Calculated properties

Calculations on Ti3CrCN [Amm2] (spiral order, spins rotating in 120° steps) with r2SCAN (remark: doubtful) yield a total energy with respect to the solution started from parallel spins of 10.51 meV per Cr atom.